## Rh₂PrP (#63)
r²SCAN results
D_calc: 8.72 g cm⁻³
E_hull (compound itself excluded from the hull): -12 meV/atom
total density of states (TDOS) at EF: 0.44 per eV per atom

## glassy Nb₀.₅₈Ti₀.₃₂Zr₀.₁Ox
r2SCAN+rVV10 results
remark: a learned potential made the glass
material density: 4.440 g cm⁻³
Young's modulus: 95.748 GPa
average cation CN: 5.710
mean bond length ⟨d⟩: 1.979 Å
energy of formation: -3.050 eV per atom

## glassy Se₀.₆₄Ge₀.₃₆
r2SCAN+rVV10 results
remark: a learned potential made the glass
material density: 4.201 g cm⁻³
Young's modulus: 17.426 GPa
average CN: 2.713
mean bond length ⟨d⟩: 2.386 Å
energy of formation: -0.198 eV per atom

## glassy Te₀.₄₃Sb₀.₃₉As₀.₁₈
r2SCAN+rVV10 results
remark: a learned potential made the glass
material density: 5.803 g cm⁻³
Young's modulus: 24.232 GPa
average CN: 2.713
mean bond length ⟨d⟩: 2.815 Å
energy of formation: 0.045 eV per atom

## Zr4AsO2S (P-6m2)
r²SCAN results
D_calc: 6.767 g cm⁻³
mean distance to the closest neighbouring atom: 2.408 Å
lattice parameter a: 3.470 Å
lattice constant c: 11.86 Å
avg. NN distance at the O site (6 neighbors): 2.313 Å

## GaAlP2 (P-4m2)
r²SCAN results
D_calc: 3.23 g cm⁻³
E_hull (compound itself excluded from the hull): 4 meV/atom
cohesion energy: 3.93 eV per atom

## AgSb2 (P-3m1)
r²SCAN results
D_calc: 7.573 g cm⁻³
mean distance to the closest neighbouring atom: 2.933 Å
lattice parameter a: 4.133 Å
lattice constant c: 5.209 Å
avg. NN distance at the Ag site (6 neighbors): 2.933 Å

## InNbF6 (R-3)
r²SCAN results
D_calc: 3.51 g cm⁻³
E_hull (compound itself excluded from the hull): 24 meV/atom
cohesion energy: 4.74 eV per atom

## Sb₂Ga₂S₅Se (#5)
r²SCAN results
D_calc: 3.980 g cm⁻³
mean distance to the closest neighbouring atom: 2.342 Å
lattice constant b: 6.555 Å
lattice constant c: 8.741 Å
cell angle beta (conventional cell): 125.0 deg
avg. NN distance at the Sb site (6 neighbors): 2.946 Å

## Pb3Ga2O6 (I4/mmm)
HSE06 results
D_calc: 9.190 g cm⁻³
mean distance to the closest neighbouring atom: 2.097 Å
lattice parameter a: 3.855 Å
lattice constant c: 20.84 Å
avg. 1NN shell distance (Pb site): 2.710 Å

## amorphous Co57B34P9
r²SCAN results
remark: a learned potential made the glass
material density: 7.425 g cm⁻³
average CN: 11.1
mean bond length ⟨d⟩: 2.297 Å
energy of formation: -0.091 eV per atom

## AuNiMn₂ (#139)
r²SCAN results
D_calc: 10.57 g cm⁻³
E_hull (compound itself excluded from the hull): 99 meV/atom
cohesion energy: 3.85 eV per atom
total density of states (TDOS) at EF: 0.30 per eV per atom

## Mg₂MnC₃N₆ (#12)
r²SCAN results
D_calc: 2.80 g cm⁻³
E_hull (compound itself excluded from the hull): 3 meV/atom
cohesion energy: 5.45 eV per atom

## Ga₂₄In₇ScO₄₈ (#8)
B3LYP results
D_calc: 5.62 g cm⁻³
E_hull (compound itself excluded from the hull): 91 meV/atom

## Sc₄ZnN₃ (#194)
r²SCAN results
D_calc: 4.39 g cm⁻³
E_hull (compound itself excluded from the hull): 68 meV/atom
cohesion energy: 5.66 eV per atom
total density of states (TDOS) at EF: 0.38 per eV per atom

## InCuY (#189)
r²SCAN results
D_calc: 7.07 g cm⁻³
E_hull (compound itself excluded from the hull): -37 meV/atom
cohesion energy: 3.97 eV per atom
total density of states (TDOS) at EF: 0.37 per eV per atom